| Crystal | Symmetry | Functional | Remark | Result |
|---|---|---|---|---|
| tetragonal Y₂CoNi₄Sn₃ | P4̄m2 | PET-OMat-S (machine-learned potential) | - | conventional cell volume 181.4 Å³; number of formula units Z 1 |
| NaBiTi2O6 | C2/m | AM05 | - | conventional cell volume (20 atoms) 308.0 Å³ |
| Mn2FeMoO6 | R3 | MACE-MPA-0 (machine-learned potential) | doubtful: it relaxed to a cell whose proportions differ from the given one's by over 8% | conventional cell volume (hexagonal axes) 361.8 Å³; number of atoms in the cell 30; volume per atom 12.06 Å³ |
| Cs2RuF2I4 | I4/mmm | SevenNet-0 (machine-learned potential) | doubtful: it relaxed to a cell whose proportions differ from the given one's by over 8% | conventional cell volume (18 atoms) 695.0 Å³; volume per atom 38.61 Å³ |